First-principles data

Task: estimate the r2SCAN result for MnTi3Se6 in R-3.
Answer: energy above hull 1 meV/atom, cohesive energy 4.51 eV/atom, states at Fermi level 0.44 per eV per atom, unenhanced Sommerfeld coefficient 10.4 mJ/(mol K²) and density 5.28 g/cm³

Task: estimate the r2SCAN result for orthorhombic Al3IrSc4 in Pmmm, #47.
Answer: energy above hull 41 meV/atom, cohesive energy 4.90 eV/atom, states at Fermi level 0.28 per eV per atom, unenhanced Sommerfeld coefficient 5.36 mJ/(mol K²), density 5.10 g/cm³ and formation energy with spin-orbit coupling -0.644 eV/atom

Q: What does r2SCAN give for NiZnGa in Amm2?
A: The energy above hull is 45 meV/atom, the cohesive energy is 3.27 eV/atom, the states at Fermi level is 0.39 per eV per atom, the unenhanced Sommerfeld coefficient is 2.73 mJ/(mol K²) and the density is 7.27 g/cm³.

Task: estimate the r2SCAN result for tetragonal Zn2AuPd9 in P4/mmm, #123.
Answer: energy above hull 18 meV/atom, cohesive energy 3.85 eV/atom, states at Fermi level 0.93 per eV per atom, unenhanced Sommerfeld coefficient 26.2 mJ/(mol K²), density 11.99 g/cm³ and formation energy with spin-orbit coupling -0.245 eV/atom

Q: What does r2SCAN give for monoclinic Ru3Hf2Si4 in C2/c, #15?
A: The energy above hull is 0.0 meV/atom, the cohesive energy is 6.46 eV/atom, the states at Fermi level is 0.34 per eV per atom, the unenhanced Sommerfeld coefficient is 7.29 mJ/(mol K²), the density is 9.76 g/cm³ and the formation energy with spin-orbit coupling is -0.867 eV/atom.

Task: estimate the r2SCAN result for hexagonal MnYGe3 in P6_3/mmc, #194.
Answer: energy above hull 116 meV/atom, cohesive energy 4.18 eV/atom, states at Fermi level 0.41 per eV per atom, unenhanced Sommerfeld coefficient 4.80 mJ/(mol K²) and density 6.42 g/cm³

Task: estimate the r2SCAN result for tetragonal Al2CuFe in P4/mmm, #123.
Answer: energy above hull 0.0 meV/atom, cohesive energy 4.19 eV/atom, states at Fermi level 0.27 per eV per atom, unenhanced Sommerfeld coefficient 2.52 mJ/(mol K²) and density 5.81 g/cm³

Task: estimate the r2SCAN result for tetragonal Al3ZnLa12 in P4/mmm, #123.
Answer: energy above hull 53 meV/atom, cohesive energy 3.90 eV/atom, states at Fermi level 1.24 per eV per atom, unenhanced Sommerfeld coefficient 46.6 mJ/(mol K²) and density 6.10 g/cm³

Q: What does r2SCAN give for Tb3Ir4Ge13 in Pm-3n (remark: 4f levels left out)?
A: The energy above hull is 59 meV/atom, the states at Fermi level is 0.34 per eV per atom, the unenhanced Sommerfeld coefficient is 16.0 mJ/(mol K²), the density is 10.01 g/cm³ and the formation energy with spin-orbit coupling is -0.512 eV/atom.

Q: What does r2SCAN give for tetragonal RuWTa4 in P4/mmm, #123?
A: The energy above hull is 0.0 meV/atom, the cohesive energy is 7.94 eV/atom, the states at Fermi level is 0.51 per eV per atom, the unenhanced Sommerfeld coefficient is 7.20 mJ/(mol K²), the density is 16.61 g/cm³ and the formation energy with spin-orbit coupling is -0.264 eV/atom.

Q: What does r2SCAN give for orthorhombic AlTa3B4 in Pmmm, #47?
A: The energy above hull is 97 meV/atom, the cohesive energy is 7.16 eV/atom, the states at Fermi level is 0.44 per eV per atom, the unenhanced Sommerfeld coefficient is 8.32 mJ/(mol K²), the density is 11.75 g/cm³ and the formation energy with spin-orbit coupling is -0.635 eV/atom.

Q: What does r2SCAN give for orthorhombic AuSrBaSi3 in Fmmm, #69?
A: The energy above hull is 6 meV/atom, the cohesive energy is 4.21 eV/atom, the states at Fermi level is 0.13 per eV per atom, the unenhanced Sommerfeld coefficient is 1.92 mJ/(mol K²), the density is 5.61 g/cm³ and the formation energy with spin-orbit coupling is -0.681 eV/atom.